First-principles data

Q: What does DFT (PBE) give for LiHf2Ir5B2 (space group P4/mbm)?
A: The net moment per formula unit is 0.00 μB.

Task: estimate the r2SCAN+rVV10 result for KLaAsCl (space group P4/mmm).
Answer: net magnetic moment 0.00 μB per formula unit

Q: What does r2SCAN meta-GGA give for Zr₂FeZn₃ (space group P6₃/mmc)?
A: The magnetic moment is 0.25 μB/formula unit.

Task: estimate the DFT (PBE) result for Ba₂AuGe (space group Amm2).
Answer: magnetic moment 0.00 μB/formula unit

Task: estimate the r2SCAN meta-GGA result for Zr₅Pb₃ (space group P6₃/mcm).
Answer: total spin moment per formula unit 0.00 μB

Task: estimate the r2SCAN+U result for rutile MoO2 (space group P42/mnm).
Answer: total spin moment per formula unit 2.00 μB

Task: estimate the r2SCAN meta-GGA result for CaSO₄ (calcium sulfate) (space group Fmm2).
Answer: net moment per formula unit 0.00 μB

Q: What does PBE+U give for CaCu3Cr4O12 (space group Im-3) (remark: other calculations of this phase find no net moment)?
A: The magnetic moment per formula unit is 5.0 μB.

Q: What does r2SCAN meta-GGA give for PdPt₈Sn₇S₈ (space group P1)?
A: The net moment is 0.00 μB/formula unit.

Q: What does DFT-LDA give for CoRh₂Pt (space group I4̄m2)?
A: The total spin moment per formula unit is 2.21 μB.

Task: estimate the r2SCANh result for HgCdTeSe (space group R3m).
Answer: net magnetic moment 0.00 μB/formula unit

Task: estimate the HSE06 hybrid DFT result for Ba₂IrCuO₆ (space group I4/m) (remark: doubtful; other calculations of this phase find no net moment).
Answer: net moment 2.00 μB/formula unit

Task: estimate the r2SCAN meta-GGA result for Zn₂AlPN₄ (space group I4̄).
Answer: total spin moment per formula unit 0.00 μB

Q: What does r2SCAN meta-GGA give for ZrOsSi (space group Pnma)?
A: The net moment per formula unit is 0.00 μB.

Q: What does r2SCAN meta-GGA give for Ti2Pt3Ag (space group C2/m)?
A: The magnetic moment per formula unit is 0.00 μB.

Q: What does r2SCAN meta-GGA give for CsZn₄(BO₃)₃ (space group P2/c)?
A: The total spin moment is 0.00 μB per formula unit.

Task: estimate the rev-vdW-DF2 result for CuCl₂ (copper(II) chloride) (space group Pnnm) (remark: other calculations of this phase find no net moment).
Answer: magnetic moment 0.91 μB/formula unit

Q: What does DFT-LDA give for PdZn2 (space group Pnma)?
A: The total spin moment is 0.00 μB per formula unit.

Q: What does BLYP give for BaSm₂CuO₅ (space group Pnma) (remark: in its own antiferromagnetic order; 4f moments left out)?
A: The net magnetic moment is 0.00 μB/formula unit.

Task: estimate the r2SCAN meta-GGA result for ScCoNiP₂ (space group I4̄m2).
Answer: net magnetic moment 0.00 μB per formula unit

Task: estimate the DFT-LDA result for CoPt2Ni (space group P2/m) (remark: another spin order may be lower).
Answer: magnetic moment per formula unit 3.06 μB

Q: What does r2SCAN+rVV10 give for Cs₂CaSiTe₄ (space group I4̄2m)?
A: The total magnetic moment is 0.00 μB/formula unit.

Task: estimate the r2SCAN meta-GGA result for TiO₂ (titanium dioxide) (space group I4/mmm).
Answer: total magnetic moment 0.00 μB/formula unit

Q: What does DFT-LDA give for Ba₂LaRuO₆ (space group P1̄) (remark: not the ground state)?
A: The total magnetic moment is 2.90 μB/formula unit.

Q: What does PBE+U give for Ca2NiNbO6 (space group P21/m)?
A: The net magnetic moment is 1.0 μB per formula unit.

Task: estimate the r2SCAN+rVV10 result for Fe2P-type Pd₂Ge.
Answer: net moment 0.00 μB/formula unit

Q: What does DFT (PBEsol) give for Ca₈Pa₇TeF₄₈ (space group Fm3̄m) (remark: the magnetic order is undecided)?
A: The net moment per formula unit is 7.00 μB.

Q: What does r2SCAN meta-GGA give for CuBC4N4 (space group P-43m)?
A: The net moment m per formula unit is 0.00 μB.

Task: estimate the r2SCAN meta-GGA result for Cd₃GeAs₂S₂ (space group P4̄m2).
Answer: total magnetic moment 0.00 μB per formula unit

Q: What does HSE06 hybrid DFT give for LiAgMn₂Zr₂S₈ (space group Imm2) (remark: not the ground state)?
A: The total spin moment is 8.00 μB per formula unit.

Q: What does r2SCAN meta-GGA give for NaZrSb (space group P4/nmm)?
A: The magnetic moment is 0.00 μB per formula unit.

Q: What does r2SCAN+U give for Ni₂P₂O₇ (nickel pyrophosphate) (space group Cc)?
A: The total magnetic moment per formula unit is 0.00 μB.